Simulation summary

According to DFT (r2SCAN), W2RuSe4 (No. 2) has a shortest Ru–Se distance of 2.48 angstrom and a shortest W–Se distance of 2.52 angstrom.
According to DFT (r2SCAN), Ru5TaTi4 (No. 123) has a shortest Ti–Ru distance of 2.64 angstrom and a shortest Ta–Ru distance of 2.70 angstrom.